Q: What does DFT-r2SCAN give for monoclinic Au₂SrGeSe₂S₂ (C2, No. 5)?
A: The powder d_eff is 14.8 pm/V, the max. d_SHG (all polarizations parallel) is 23.6 pm/V and the Miller's ratio is 0.078 pm/V.

Q: What does DFT-r2SCAN give for β1-ThK₂F₆?
A: The powder d_eff is 0.29 pm/V, the max. d_SHG (all polarizations parallel) is 0.42 pm/V and the Miller's ratio is 0.145 pm/V.

Task: estimate the DFT-r2SCAN result for Cd4Al6O12Te (I-43m).
Answer: powder d_eff 0.85 pm/V, max. d_SHG (all polarizations parallel) 1.16 pm/V, optical index n 1.813 and Miller's ratio 0.071 pm/V

Q: What does DFT-r2SCAN give for orthorhombic CdAsP (I2₁2₁2₁, No. 24)?
A: The powder d_eff is 4.19 pm/V, the max. d_SHG (all polarizations parallel) is 5.72 pm/V and the Miller's ratio is 0.004 pm/V.